Simulation summary

BrClH2O2PbSr (space group Cm, #8) by HSE06 => mean bond length at the Br site for 2-fold coordination 2.821 Å, mean bond length at the Cl site for 2-fold coordination 2.757 Å